With DFT (r2SCAN), we obtain for ZrMo2O8 [C2/c] (at 300 K) a lattice thermal conductivity (k_L) of 2.3 W/m·K, a lattice thermal conductivity without isotope scattering of 2.3 W/m·K, a κ_L at 100 nm grain size of 1.9 W/m·K, a lattice component of thermal diffusivity of 0.99 mm²/s, a C_V of 2.30 MJ/(m³ K) and a specific-heat-weighted anharmonic phonon linewidth in percent of frequency of 2.9. Calculations on PtOF2 [Pca2_1] with r2SCAN and r2SCAN+rVV10 yield a n_a of 2.557, a n (E ∥ b) of 1.980 and a n (E ∥ c) of 2.537. With r2SCAN+rVV10 shifted to the HSE06 gap, we obtain for LiCaBi [Pnma] an a-axis refractive index at 589 nm of 4.02, a refractive index at 589 nm for light polarized along b of 4.16 and a refractive index along the c axis at 589 nm of 4.23. Measurements on CdSnO3 (phase not stated) find a bulk modulus of 185 GPa. Calculations on ilmenite CdSnO3 with DFT (r2SCAN) yield a first-order pressure coefficient of the electronic gap of 34.0 meV/GPa, a theoretical derivative of the band gap with respect to ln V of -5.01 eV, a theoretical dE_g^dir/d ln V of -4.94 eV and an incompressibility K of 147 GPa.